Simulation summary

crystal of AlN grown under hydrogen at 10^0 bar, anion share 1 and a temperature of 1250 °C, with magnesium doping of 10^17 per cm³
functional: VASP (PBEsol)
remark: hydrogen from H2 or its compound with the anion, whichever gives it the lower chemical potential
acceptor binding energy: 0.253 eV